With r2SCAN+rVV10, we obtain for Ba2ZnBi6 (C2/m) an average atomic basin volume of barium from Bader analysis of 28.6 Å^3, an average atomic basin volume of zinc from Bader analysis of 18.9 Å^3 and an average atomic basin volume of bismuth from Bader analysis of 36.0 Å^3.